PaS2I (space group #59), temperature: 300 K by r²SCAN+rVV10 → 50% thermal conductivity accumulation frequency 45 cm^-1, 90% thermal conductivity accumulation frequency 119 cm^-1
Mg2Mn2Ta2O9 (space group #165), temperature: 600 K by r²SCAN+U → 50% thermal conductivity accumulation frequency 61 cm^-1, 90% thermal conductivity accumulation frequency 130 cm^-1
Ba3Fe2WO9 (space group P-3m1), at 300 K by r²SCAN+U → 50% thermal conductivity accumulation frequency 64 cm^-1, 90% thermal conductivity accumulation frequency 280 cm^-1
BiNi2FeO6 (space group #146), temperature: 300 K by r²SCAN+U → 50% thermal conductivity accumulation frequency 58 cm^-1, 90% thermal conductivity accumulation frequency 115 cm^-1
CuMnO2 (space group C2/m), at 300 K by r²SCAN+U → 50% thermal conductivity accumulation frequency 63 cm^-1, 90% thermal conductivity accumulation frequency 221 cm^-1
rubidium triiodide (space group #62), temperature: 300 K by r²SCAN+rVV10 → 50% thermal conductivity accumulation frequency 19 cm^-1, 90% thermal conductivity accumulation frequency 52 cm^-1
divanadium carbide (space group #60), temperature: 300 K by r2SCAN → 50% thermal conductivity accumulation frequency 150 cm^-1, 90% thermal conductivity accumulation frequency 251 cm^-1
montebrasite (LiAl(PO4)(OH)), temperature: 600 K by r2SCAN → 50% thermal conductivity accumulation frequency 101 cm^-1, 90% thermal conductivity accumulation frequency 296 cm^-1
La2GaAlO6 (space group #12), temperature: 300 K by r2SCAN → 50% thermal conductivity accumulation frequency 83 cm^-1, 90% thermal conductivity accumulation frequency 422 cm^-1
RaAl4S7 (space group Pmn21), at 300 K by r2SCAN → 50% thermal conductivity accumulation frequency 75 cm^-1, 90% thermal conductivity accumulation frequency 311 cm^-1
RbCuF3 (space group I4/mcm), at 300 K by r2SCAN → 50% thermal conductivity accumulation frequency 68 cm^-1, 90% thermal conductivity accumulation frequency 283 cm^-1
Ba3ZrIr2O9 (space group #194), temperature: 600 K by r2SCAN → 50% thermal conductivity accumulation frequency 57 cm^-1, 90% thermal conductivity accumulation frequency 231 cm^-1
C40 TiSi2 (space group P6222), at 600 K by r2SCAN → 50% thermal conductivity accumulation frequency 135 cm^-1, 90% thermal conductivity accumulation frequency 267 cm^-1
YAl3O6 (space group C2/c), at 600 K by r2SCAN → 50% thermal conductivity accumulation frequency 87 cm^-1, 90% thermal conductivity accumulation frequency 383 cm^-1
RhAsSe (space group P213), at 600 K by r2SCAN → 50% thermal conductivity accumulation frequency 93 cm^-1, 90% thermal conductivity accumulation frequency 178 cm^-1
Zn3WN4 (space group #31), temperature: 300 K by r2SCAN → 50% thermal conductivity accumulation frequency 63 cm^-1, 90% thermal conductivity accumulation frequency 149 cm^-1
Bi2CuIrO8 (space group #65), temperature: 600 K by r2SCAN → 50% thermal conductivity accumulation frequency 59 cm^-1, 90% thermal conductivity accumulation frequency 164 cm^-1
LaGaSe2 (space group #6), temperature: 300 K by r²SCAN+rVV10 → 50% thermal conductivity accumulation frequency 51 cm^-1, 90% thermal conductivity accumulation frequency 113 cm^-1
MgCdSi2As4 (space group #82), temperature: 600 K by r2SCAN → 50% thermal conductivity accumulation frequency 34 cm^-1, 90% thermal conductivity accumulation frequency 113 cm^-1
Sr3Al4O9 (space group #2), temperature: 300 K by r2SCAN → 50% thermal conductivity accumulation frequency 48 cm^-1, 90% thermal conductivity accumulation frequency 164 cm^-1
4H-barium manganite (space group #194), temperature: 300 K by r²SCAN+U → 50% thermal conductivity accumulation frequency 63 cm^-1, 90% thermal conductivity accumulation frequency 249 cm^-1
CaMnRuO6 (space group #149), temperature: 600 K by r²SCAN+U → 50% thermal conductivity accumulation frequency 75 cm^-1, 90% thermal conductivity accumulation frequency 197 cm^-1
sulfospurrite (calcium sulfosilicate), temperature: 300 K by r2SCAN → 90% thermal conductivity accumulation frequency 344 cm^-1
Cr2ReO6 (space group #136), temperature: 300 K by r²SCAN+U → 50% thermal conductivity accumulation frequency 81 cm^-1, 90% thermal conductivity accumulation frequency 204 cm^-1
B3AsO6 (space group #5), temperature: 300 K by r2SCAN → 50% thermal conductivity accumulation frequency 79 cm^-1, 90% thermal conductivity accumulation frequency 516 cm^-1
Ba2ZnSnS5 (space group #36), temperature: 300 K by r²SCAN+rVV10 → 50% thermal conductivity accumulation frequency 33 cm^-1, 90% thermal conductivity accumulation frequency 93 cm^-1
InGa3N4 (space group P3m1), at 600 K by r2SCAN → 50% thermal conductivity accumulation frequency 110 cm^-1, 90% thermal conductivity accumulation frequency 201 cm^-1
GePO3F (space group #14), temperature: 300 K by r²SCAN+rVV10 → 50% thermal conductivity accumulation frequency 50 cm^-1, 90% thermal conductivity accumulation frequency 248 cm^-1
TiMnPtAl (space group #216), temperature: 300 K by r2SCAN → 50% thermal conductivity accumulation frequency 75 cm^-1, 90% thermal conductivity accumulation frequency 255 cm^-1
Be2SnSiP4 (space group #82), temperature: 300 K by r2SCAN → 50% thermal conductivity accumulation frequency 59 cm^-1, 90% thermal conductivity accumulation frequency 172 cm^-1
Zr3WN6 (space group Cmc21), at 300 K by r2SCAN → 50% thermal conductivity accumulation frequency 65 cm^-1, 90% thermal conductivity accumulation frequency 158 cm^-1
SrZn2N2 (space group #164), temperature: 300 K by r2SCAN → 50% thermal conductivity accumulation frequency 84 cm^-1, 90% thermal conductivity accumulation frequency 172 cm^-1